DFT results

| Compound | Space group | Case | Theory | Result |
|---|---|---|---|---|
| bcc V(110) on orthorhombic NiSi(001), lattice match 4 | - | - | r²SCAN+rVV10 | work of separation (WoS) 4.41 J m-2; shortest interatomic distance across the interface 2.36 Å; ΔΦ (V relative to NiSi) 0.392 eV |
| FeC6O4Cl2·3H2O | C2/c, #15 | - | HSE06 | calculated direct band gap 1.26 eV |
| Y3Re2O10 | C2/m, #12 | - | HSE06 | calculated band-gap energy 1.27 eV |
| MnIn2GaO6 | P1, #1 | - | r²SCAN+U | ⟨q_Bader⟩(Mn) 1.83 e; ⟨q_Bader⟩(In) 1.96 e; ⟨q_Bader⟩(Ga) 1.99 e; ⟨q_Bader⟩(O) -1.29 e |
| Mg9Si5 | R-3c, #167 | - | r²SCAN | E_above_hull 68 meV atom⁻¹; E_coh per atom 2.89 eV/atom; volumetric mass density 2.20 g cm⁻³ |
| La2Pd3SnGe4 | P-4m2, #115 | - | r²SCAN | electric field gradient (EFG) V_zz at lanthanum nuclei 5.40 ×10²¹ V/m²; η_Q(La) 0.65; La quadrupolar coupling magnitude 26.9 MHz; highest-frequency La NQR line 5.51 MHz; electric field gradient (EFG) V_zz at tin nuclei -11.1 ×10²¹ V/m²; η_Q(Sn) 0.00 |
| AgMnOSe | P4/nmm, #129 | - | r²SCAN | free-carrier plasma energy without interband screening 1.90 eV; smallest principal value of unscreened ħω_p 0.37 eV; lowest bulk plasmon energy 1.85 eV; extent of the optically clear region above the plasmon energy 0.46 eV; fraction of incident sunlight absorbed by an opaque specimen 58 %; luminous transmittance of a 10 nm thick film 83 % |
| LiTl5O8 | F-43m, #216 | - | HSE06 | E_f -0.69 eV/atom |
| Y3Ni2MnAl3 | P-62m, #189 | -2.25% biaxial strain parallel to (0001) | WC | net magnetization 0.31 μB per atom |
| Sc2O2S | P-3m1 | - | LDA | hole effective mass (harmonic mean over directions) 0.694 m_e |
| Si3GeC6 | Cm | -1.2% uniaxial strain along [100] | PBEsol | median energy of optical transitions 6.777 eV; elastic strain energy 2.480 meV atom⁻¹; uniaxial tensile stress (negative in compression) -6.697 GPa |
| CrIr2 | C2/m | - | HSE06 | average volume per atom 13.0 Å³/atom |
| Cs5CaNi4F15 | P63/mmc, #194 | - | r²SCAN+U | saturation magnetic polarisation J_s 0.22 T |
| RhBe | Pm-3m | - | r²SCAN | wavelength of the dip in R(λ) 460 nm; R at the reflectance dip 36 % |
| ZnLaRu2Ge2 | P4mm | on the lattice of MgLaRu2Ge2 | HSE06 | average DOS within approximately ±0.2 eV of the Fermi level 0.286 states/eV per atom |
| Mn6Ga5Al | Cmmm, #65 | - | r²SCAN | B_0 101 GPa |